First-principles data

r2SCAN predicts that NaAgOsCl6 (space group P-31c) has an energy above hull of 24 meV/atom, a cohesive energy of 3.15 eV/atom, a density of 4.16 g/cm³ and a formation energy with spin-orbit coupling of -0.954 eV/atom.

r²SCAN+rVV10 gives CuIn5Te8 (space group C2) an energy above hull of 0.0 meV/atom, a cohesive energy of 3.07 eV/atom, a density of 5.79 g/cm³ and a formation energy with spin-orbit coupling of -0.398 eV/atom.

r²SCAN+rVV10 predicts that VS2 (vanadium(IV) sulfide) (space group R3m) has an energy above hull of 13 meV/atom, a cohesive energy of 4.75 eV/atom and a density of 3.61 g/cm³.

r2SCAN gives AgSeF5 (space group Cc) an energy above hull of 9 meV/atom, a cohesive energy of 3.01 eV/atom and a density of 4.64 g/cm³.

r2SCAN predicts that Sn15Os3O14 (space group Cm) has an energy above hull of 0.0 meV/atom, a cohesive energy of 4.79 eV/atom, a density of 7.80 g/cm³ and a formation energy with spin-orbit coupling of -1.242 eV/atom.

r2SCAN gives CuNiSbS3 (space group P212121) an energy above hull of 0.0 meV/atom, a cohesive energy of 3.71 eV/atom, a density of 5.02 g/cm³ and a formation energy with spin-orbit coupling of -0.385 eV/atom. As measured, CuNiSbS3 (P212121) has a density of 4.966 g/cm³ (lapieite, calculated from X-ray cell).

r²SCAN+rVV10 gives C6H12FeN8O8 (space group P-1) an energy above hull of 387 meV/atom, a cohesive energy of 4.37 eV/atom and a density of 1.93 g/cm³.

r²SCAN+U predicts that Ag2FeAlO4 (space group P-3m1) has an energy above hull of 18 meV/atom and a density of 6.42 g/cm³.